At the r²SCAN+rVV10 level, KNa<sub>2</sub>Ag<sub>2</sub>Br<sub>5</sub> [C2/m, monoclinic] shows a V/N of 26.3 Å³ per atom.
At the HSE06 level, the N<sub>O</sub> defect in LuBiO<sub>3</sub> [Pnma, orthorhombic] (on the 8d position, fractional coordinates 0.18, 0.56, 0.67) (remark: further charges may be stable) shows a (3+/2+) level relative to the valence band maximum of 0.62 eV, a (3+/2+) level's depth below the conduction band minimum of 3.34 eV, a (2+/−) level relative to the valence band maximum of 0.76 eV and a (2+/−) level's depth below the conduction band minimum of 3.20 eV.
At the HSE06 level, CsTl3Se2 [C2/m] shows a calculated E<sub>g</sub> (direct) of 1.61 eV, a calculated E<sub>gap</sub> with SO coupling of 0.97 eV and a calculated direct band gap with SOC of 1.47 eV.
At the r²SCAN level, the Hf<sub>6</sub>Al<sub>7</sub>(11-20) surface [R-3m, rhombohedral] shows a work function of 4.28 eV.
According to r²SCAN, the monoclinic SiP<sub>2</sub>O<sub>7</sub>(001) surface [P2<sub>1</sub>/c, monoclinic] (terminated by O over O, from the bulk band edges) has a VBM depth below vacuum of 10.72 eV.
According to r²SCAN+rVV10 with dielectric-dependent hybrid r²SCAN band edges, I-42d CuGaSe2(110) on F-43m AlP(110) has a valence band offset of CuGaSe<sub>2</sub> with respect to AlP of 0.84 eV.
At the r²SCAN level, PdAg<sub>5</sub>Zn<sub>6</sub> [Immm, orthorhombic] shows a ρ × λ (worst axis) of 10.2 ×10⁻¹⁶ Ω m².
According to r²SCAN, BaAu2F8 [I-4] has a calculated electronic band gap of 3.11 eV.
According to SOGGA, CdHg<sub>2</sub>Te<sub>3</sub> [I-4m2, tetragonal] has a V/N of 34.0 Å³ per atom.
According to r²SCAN, V2CoPt3 [Cmmm] has an incompressibility of 215 GPa.
According to r²SCAN, CuZnCr<sub>4</sub>S<sub>8</sub> [F-43m, cubic] has an incompressibility of 96 GPa.
According to r²SCAN, Fr<sub>2</sub>SrNb<sub>2</sub>O<sub>7</sub> [C2/m, monoclinic] has a francium electric field gradient (V<sub>zz</sub>) of 24.1 ×10²¹ V/m², a quadrupole asymmetry parameter for francium of 0.01, a strontium electric field gradient (V<sub>zz</sub>) of 0.62 ×10²¹ V/m², a quadrupole asymmetry parameter for strontium of 0.44, an absolute value of the nuclear quadrupole coupling constant of strontium of 4.59 MHz and a Sr NQR frequency ν<sub>NQR</sub> (highest line) of 0.754 MHz.